First-principles data

* BaSeI (space group Immm): PBEsol (remark: without LO-TO splitting) top zone-centre optical mode 280 cm-1
* CsYS2O8 (space group P-3m1, #164): r2SCAN+D3(BJ)-ATM (remark: without LO-TO splitting) top zone-centre optical mode 1290 cm-1